Calculated properties

Calculations on Ca2PtIrO6 (space group C2/m) with DFT (r2SCAN) yield a site magnetic moment (max.) of 0.45 μB, a μ_0M_s of 0.00 T and a ferromagnetic stabilization energy relative to the lowest competing magnetic order of -14 meV per magnetic atom. Calculations on La3Pt4Al2 (space group C2/m) with DFT (r2SCAN) yield a plasma frequency of 3.54 eV, a root-mean-square Fermi velocity of 4.26 ×10⁵ m/s, a ρλ of 17.7 ×10⁻¹⁶ Ω m², a plasma frequency along the direction where it is lowest of 2.89 eV, a ħω_p (max) of 4.24 eV and a resistivity × MFP along the best axis of 13.7 ×10⁻¹⁶ Ω m². With r²SCAN+rVV10, we obtain for As2Te2Se (space group R-3m) a monolayer EA of 4.06 eV, a single-layer thickness (outermost atoms, center to center) of 6.59 Å, a monolayer strain on release from the crystal of -0.3 %, a layer-to-layer distance in the crystal of 9.85 Å and a shortest interlayer contact of 3.99 Å. With DFT (r2SCAN), we obtain for Ca2CuSn2 (space group C2/m) a Cu 3d PDOS per atom integrated over occupied states of 9.8, an occupied Cu 3d band centre relative to EF of -3.01 eV, a Sn 5s PDOS per atom integrated over occupied states of 1.6, an occupied Sn 5s band centre relative to EF of -7.30 eV, a Sn 5p PDOS per atom integrated over occupied states of 3.7 and an occupied Sn 5p band centre relative to EF of -2.08 eV.